First-principles data

Li5AgO4 (space group C2/m) by r²SCAN → unit cell volume (Z = 4) 368.0 Å³, volume per atom 9.200 Å³
SrLaGaO4 (space group I4mm) by MACE-MPA-0 (machine-learned potential) → unit cell volume 190.7 Å³, number of formula units Z 2
Si4CGe3 (space group P3m1) by GFN1-xTB (tight binding) → unit cell volume (Z = 1) 159.6 Å³
Cs3AuI2 (space group P-3m1) by r²SCAN → unit cell volume (Z = 1) 332.0 Å³, volume per atom 55.34 Å³